Calculated properties

Crystal & Symmetry & Theory & Elastic tensor component C46 [GPa] \\
\hline
CrOF & P21/c & r2SCAN+U & -2.0 \\